Simulation summary

We ran r²SCAN+rVV10 on NbBr4 in Cmce and found that its unit cell volume (40 atoms) is 1135 Å³.
When B2 MgAg in Pm-3m is calculated with LDA, the unit cell volume (Z = 1) is 33.92 Å³.
When AgI in Cmcm is calculated with r²SCAN+rVV10, the unit cell volume (8 atoms) is 228.0 Å³.
We ran LDA on TaScN2O in P4mm and found that its unit cell volume is 66.05 Å³ and its number of atoms in the cell is 5.
When Mg4HgO5 in Immm is calculated with LDA, the unit cell volume is 203.4 Å³ and the number of formula units Z is 2.
When AlK2H5 in P4/mmm is calculated with HSE12, the unit cell volume (Z = 1) is 123.5 Å³.
We ran PBEsol on Si5Ge7 in Cm and found that its unit cell volume (24 atoms) is 519.9 Å³.
When PdLi2P2O7 in Imma is calculated with PBE+U, the unit cell volume is 619.3 Å³ and the number of formula units Z is 4.
We ran vdW-DF on NbSi2 in Cmcm and found that its unit cell volume is 191.1 Å³ and its number of atoms in the cell is 12.
We ran r²SCAN on Th5N4H8 in C2/m and found that its unit cell volume is 454.2 Å³ and its number of formula units Z is 2.
We ran CHGNet 0.3.0 (machine-learned potential) on AlInPAs in Pmm2 and found that its unit cell volume is 296.7 Å³ and its number of atoms in the cell is 12.
When Sr4Te3S in Pm-3m is calculated with optB88-vdW, the unit cell volume is 280.0 Å³ and the number of formula units Z is 1.